compound; space group; system; functional; remark; result
Na₂La₂Ti₃O₁₀ (sodium lanthanum titanium oxide); I4/mmm, #139; -; r2SCAN; -; "ΔE_hull 6 meV per atom; atomization energy per atom 6.38 eV per atom; density 4.94 g cm⁻³"
Tl2CdSnO6; R3; -; r2SCAN; -; E_f -1.19 eV per atom
β-selenium dioxide; -; hole carriers; HSE06 + SOC; -; "S (600 K, doping 1e+18 cm⁻³) 724 uV/K; S (600 K, doping 1e+19 cm⁻³) 526 uV/K; S (600 K, doping 1e+20 cm⁻³) 330 uV/K; S (600 K, doping 1e+21 cm⁻³) 157 uV/K"
TlAgSe2; P-31m; -; r2SCAN, corrected for spin-orbit coupling; -; E_f 0.06 eV per atom
CuAl2-type dichromium boride; -; -; MS-PBEl; -; density of states within about 0.2 eV of the Fermi energy 0.722 states/eV per atom
NbCoRu₂ intermetallic; Amm2, #38; -; r2SCAN; metallic, and in good metals electrons carry most of the heat; "Pugh's ductility index (B/G) 2.53; P-wave velocity V_P 5.90 km s⁻¹; sound velocity v_T (shear mode) 3.00 km s⁻¹; average sound speed v_avg 3.36 km s⁻¹; Debye temperature θ_D 416 K; glass limit of κ_lat 1.1 W m⁻¹ K⁻¹"
Ge4Te3S; R-3m; temperature: 600, bands: hse06, carriers: holes, doping: 19; phonons at Γ and the response to a field (r2SCAN+rVV10); -; "static permittivity entered in the AMSET transport calculation 31.9; effective energy of the polar optical phonons 21 meV"
cubic GaP(100) with a rock-salt ErAs(100) overlayer; -; -; r2SCAN+rVV10 with HSE06 band edges; "this method failed a lab check: a barrier's change between two metals on one substrate; 4f levels left out"; "E_c − E_F at the interface 1.56 eV; E_F − E_v at the interface 0.66 eV"